Calculated properties

r2SCAN predicts that Fe$_{7}$Ga$_{3}$ (C2/m, monoclinic) has a total spin moment per formula unit of 17.72 μB.

r2SCAN predicts that La6Co2Ag (Immm) has a total spin moment per formula unit of 0.00 μB.

r2SCAN predicts that BaRh3Ga2 (P6/mmm) has a total spin moment per formula unit of 0.00 μB.

r2SCAN gives Co2SnO5 (C2/c) a total spin moment per formula unit of 0.00 μB.